First-principles data

Sr3WN4 [Pmn21], native N interstitial | r²SCAN with HSE06 band edges (remark: further charges may be stable) | unpaired electrons (charge +1): 2 | unpaired electrons (charge 0): 1 | unpaired electrons (charge -1): 0.00
luzonite-type Ga0.75Al0.25As, As-on-Ga antisite defect | r²SCAN with HSE06 band edges (remark: further charges may be stable) | unpaired electrons (charge +2): 0.00 | unpaired electrons (charge +1): 1 | unpaired electrons (charge 0): 0.00